When Mo2Ru3Ni (No. 187) (strained +6.75% in shear between [11-20] and [1-100]) is calculated with SevenNet-l3i5 (machine-learned potential), the lowest zone-center optical phonon frequency (negative if imaginary) is 29.49 cm⁻¹.
When ScTlSe2 (No. 194) is calculated with GGA-PBEsol, the V/N is 24.9 Å³/atom.